{"formula": "Ti₂Mn₃Ge₃O", "sg": "#193", "xc": "r2SCAN", "conventional cell volume (18 atoms) [Å³]": 258.8}
{"formula": "WTiO4", "sg": "Cmmm", "xc": "r2SCAN", "conventional cell volume (12 atoms) [Å³]": 129.5}
{"formula": "VFe3", "sg": "Fm-3m", "xc": "r2SCAN", "conventional cell volume [Å³]": 193.4, "number of atoms in the cell": 16}
{"formula": "Ag₂BiTe₃", "sg": "#63", "xc": "r²SCAN+rVV10", "conventional cell volume (24 atoms) [Å³]": 661.2}
{"formula": "CaSO4", "sg": "I41/a", "xc": "PBE", "conventional cell volume (Z = 4) [Å³]": 285.1}
{"formula": "Ir2PtCu2Al3", "sg": "Cmm2", "xc": "HSE12s", "conventional cell volume (Z = 2) [Å³]": 216.5}
{"formula": "lanthanum yttrium sulfide", "sg": "#62", "xc": "r²SCANh", "conventional cell volume (20 atoms) [Å³]": 468.8, "volume per atom [Å³]": 23.44}
{"formula": "YNb₂B₆", "sg": "#191", "xc": "r2SCAN", "conventional cell volume [Å³]": 90.09, "number of formula units Z": 1}
{"formula": "In₆GaN₇", "sg": "#146", "xc": "PBEsol", "conventional cell volume (hexagonal axes, 42 atoms) [Å³]": 623.6}
{"formula": "Ta₄Ru₃", "sg": "#191", "xc": "MS-PBEl", "conventional cell volume (7 atoms) [Å³]": 113.1}
{"formula": "Zr₂N₂Te", "sg": "#15", "xc": "r²SCAN+rVV10", "conventional cell volume (20 atoms) [Å³]": 375.2}
{"formula": "CoAl₆", "sg": "#12", "xc": "PBE", "conventional cell volume [Å³]": 211.2, "number of atoms in the cell": 14}
{"formula": "NiAuZn", "sg": "#99", "xc": "r²SCAN+rVV10", "conventional cell volume [Å³]": 80.76, "number of formula units Z": 2}
{"formula": "CsAsH₄", "sg": "#5", "xc": "PBEsol", "conventional cell volume [Å³]": 227.2, "number of formula units Z": 2, "volume per atom [Å³]": 18.93}
{"formula": "La₃YAl₄O₁₂", "sg": "#229", "xc": "PBEsol", "conventional cell volume [Å³]": 419.8, "number of formula units Z": 2}
{"formula": "CaCrO4", "sg": "I41/amd", "xc": "HSE06", "conventional cell volume [Å³]": 329.5, "number of atoms in the cell": 24}